Crystal & Space group & Theory & Result \\
\hline
rhombohedral Na$_3$SbS$_3$ & R3c, rhombohedral & DFT-PBE & volume of the conventional unit cell (hexagonal axes) 1037 Å³; number of atoms in the cell 42 \\
tetragonal BaMoO$_4$ & - & PET-OMAD-S (machine-learned potential) & volume of the conventional unit cell (Z = 4) 394.9 Å³ \\
cubic PdH & Fm-3m, cubic & DFT (r2SCAN) & volume of the unit cell 68.96 Å³; number of formula units Z 4 \\
Re4OsC & P-3m1 & DFT (r2SCAN) & unit cell volume (Z = 2) 156.1 Å³; volume per atom 13.01 Å³ \\
orthorhombic K$_3$RbCl$_4$F$_4$ & Amm2, orthorhombic & PET-MAD-S 1.6 (machine-learned potential) & volume of the unit cell 544.4 Å³; number of atoms in the cell 24 \\
dhcp Pd & P6$_3$/mmc, hexagonal & DFT-PBEsol & unit cell volume (4 atoms) 58.48 Å³ \\
tetragonal Zn$_2$GaPN$_4$ & I-4, tetragonal & r²SCAN+rVV10 & cell volume V 168.7 Å³; number of formula units Z 2 \\
tetragonal VCo$_6$Ga & P4/mmm, tetragonal & DFT (r2SCAN) & unit cell volume (Z = 1) 90.32 Å³; volume per atom 11.29 Å³ \\
fcc La & Fm-3m & PET-OMat-S (machine-learned potential) & unit cell volume (4 atoms) 146.6 Å³ \\
BaSr3Zn8Al2Sn6 & Fmm2 & PET-MAD-S 1.6 (machine-learned potential) & unit cell volume 1880 Å³; number of atoms in the cell 80 \\
Ba2ScPaS6 & P21/c & r²SCAN+rVV10 & volume of the conventional unit cell 521.0 Å³; number of atoms in the cell 20; volume per atom 26.05 Å³ \\
hexagonal FeNbS$_4$ & P-6m2, hexagonal & DFT (LDA) & volume of the unit cell (6 atoms) 99.00 Å³; volume per atom 16.50 Å³ \\
cubic Ga$_2$Cu & Fm-3m, cubic & PET-OMat-S (machine-learned potential) & volume of the conventional unit cell (12 atoms) 198.1 Å³ \\
tetragonal Cs$_2$ClF & P4/mmm, tetragonal & DFT (LDA) & unit cell volume (4 atoms) 131.2 Å³ \\
La4N3 & C2/m & r²SCAN+rVV10 & unit cell volume (14 atoms) 296.5 Å³; volume per atom 21.18 Å³ \\
Mg6SbPN2 & I4/mmm & DFT (r2SCAN) & unit cell volume (40 atoms) 615.2 Å³ \\
tetragonal BaYIn$_2$ & P4/mmm, tetragonal & DFT-PBEsol & unit cell volume 121.7 Å³; number of formula units Z 1; volume per atom 30.44 Å³ \\
CaLaPd6Au4 & Immm & DFT (r2SCAN) & conventional cell volume 461.5 Å³; number of formula units Z 2; volume per atom 19.23 Å³ \\
trigonal Ba$_3$MgTa$_2$Se$_9$ & P-3m1, trigonal & MACE-MPA-0 (machine-learned potential) & conventional cell volume 413.0 Å³; number of formula units Z 1 \\
monoclinic TaNbAs$_2$P$_2$ & Cm, monoclinic & DFT-PBE & volume of the unit cell 415.2 Å³; number of atoms in the cell 24; volume per atom 17.30 Å³ \\
monoclinic Ba$_4$SbBr$_3$ & P2/c, monoclinic & r²SCAN+rVV10 & unit cell volume (16 atoms) 606.9 Å³ \\
monoclinic IrPtSi$_2$ & P2$_1$/m, monoclinic & DFT-PBE & unit cell volume 119.4 Å³; number of atoms in the cell 8; volume per atom 14.92 Å³ \\
TiAl2 & Cmmm & DFT-PBE & unit-cell volume 191.4 Å³; number of formula units Z 4; volume per atom 15.95 Å³ \\
monoclinic V$_8$CrMo & C2/m, monoclinic & DFT-PBEsol & unit cell volume (20 atoms) 259.2 Å³ \\